Calculated properties

crystal	functional	valence offset (film less substrate) [eV]	conduction offset (film less substrate) [eV]
Ia-3d Y3Al5O12(110) on F-43m NbFeSb(110)	r2SCAN+rVV10 with HSE06 band edges	-3.56	1.43